formula & symmetry & functional & remark & result \\
\hline
orthorhombic Fe₃B & Pnma & r2SCAN+DMFT at 600 K with a fixed double counting, paramagnetic, with an assumed rate for phonons & - & DMFT resistivity at 600 K 93 μΩ-cm \\
tetragonal GdCo₂B₂ & I4/mmm & r2SCAN+DMFT at 600 K with a fixed double counting, paramagnetic, with an assumed rate for phonons & with mostly assumed scattering & DMFT resistivity at 600 K 40 μΩ-cm; S (DMFT, 600 K) -10 μV/K \\